Simulation summary

MnBrCl2 (C2/m) by r²SCAN+U+rVV10 => density 3.42 g/cm³, energy above competing phases 99 meV/atom
CdSrGe (P-6m2) by PET-OMat-S (machine-learned potential) => shear modulus (Hill average) 22.04 GPa, Young's modulus (Hill average) 55.65 GPa, elastic constant C11 91.45 GPa, elastic constant C12 29.57 GPa, elastic constant C13 23.28 GPa, elastic constant C33 42.90 GPa